First-principles data

r2SCAN with HSE06 band edges predicts that interstitial Cl in AgBiSCl2 (Cmcm) (in the growth that favours it most) has a formation energy with the Fermi level at midgap of 1.85 eV. r2SCAN meta-GGA predicts that Ag1 Ni1 S2 (R-3m) has a TN of 282 K, a magnetic ordering temperature in the mean-field approximation of 350 K, a Weiss temperature of 289 K, a magnon bandwidth of 299 meV and a fastest spin-wave speed of 31 km/s. r2SCAN meta-GGA gives N6 Sc1 W2 Y1 (C2/c) an energy above the convex hull of 35 meV/atom, a cohesive energy (E_coh) of 6.43 eV per atom, a calculated density of 6.48 g/cc and a ΔHf (incl. SOC) of -1.142 eV per atom. r2SCAN meta-GGA predicts that the (10-17) surface of Ta3O (R-3c) has a surface formation energy of 2.30 J/m^2. r2SCAN meta-GGA gives the (211) surface of Pt7Ga (Fm-3m) a surface formation energy of 1.77 J/m^2. HSE06 with spin–orbit coupling gives As4 Ba2 Ca1 In2 (C2/m) a σ/τ (undoped, best-conducting axis, 600 K) of 0.0078 ×10¹⁸ per Ω m s, a σ/τ (undoped, best-conducting axis, 900 K) of 0.17 ×10¹⁸ per Ω m s, a second-largest principal value of intrinsic σ/τ at 600 K of 0.0062 ×10¹⁸ per Ω m s, a second-largest principal value of intrinsic σ/τ at 900 K of 0.12 ×10¹⁸ per Ω m s, an undoped electrical conductivity normalised by relaxation time τ (third principal axis, 600 K) of 0.0016 ×10¹⁸ per Ω m s and an undoped electrical conductivity normalised by relaxation time τ (third principal axis, 900 K) of 0.030 ×10¹⁸ per Ω m s. HSE06 hybrid DFT gives Ba1 Cu2 Eu1 F2 Te2 (P4mm) a calculated minimum vertical gap between the valence and conduction bands of 2.09 eV and a calculated energy gap including spin-orbit interaction of 1.82 eV. r2SCAN meta-GGA gives Al3 As1 Sb2 (P3m1) (under 1 GPa) a volume of 26.8 Å3/atom.